Simulation summary

With r²SCAN, we obtain for CrO12W3 (P1, #1) a nearest neighbours (Cr–O) of 1.62 Å and a nearest neighbours (W–O) of 1.73 Å. With r²SCAN+rVV10 with HSE06 band edges, we obtain for the LaPO4(010)–Sb(0001) interface an electron barrier of 3.82 eV. Calculations on Nb2OF8 (P2/c) with r²SCAN+rVV10 yield a hole mass (along b) of 19 m_e and a hole mass (at 22° from [101]) of 40 m_e. Calculations on Cs3LaBr6 (C2/c) with r²SCAN+rVV10 yield a hole mass (along c) of 3.0 m_e.